crystal  symmetry  method  result
RhZn2Ga  P21/m  DFT (PBEsol)  cell volume (8 atoms) 111.1 Å³
NiPdNbTa  P4mm, tetragonal  OFR2  cell volume (4 atoms) 60.82 Å³
Sn₄NdSb₄  R3̄m, rhombohedral  DFT (PBEsol)  cell volume (hexagonal axes, 27 atoms) 796.2 Å³; volume per atom 29.49 Å³
Ge2Si3C3Sn2  R3m  DFT-LDA  cell volume (hexagonal axes) 470.5 Å³; number of atoms in the cell 30